Compound; Symmetry; Case; Theory; Mean IS (vs. CaSnO₃ or SnO₂) [mm/s]
orthorhombic Sn₄Pt₄Ba₃; Immm; 119Sn Mössbauer spectrum; r²SCAN; 1.85